Simulation summary

Task: estimate the r2SCAN+rVV10 result for Ag5SbPON (space group P1).
Answer: conventional cell volume (72 atoms) 1216 Å³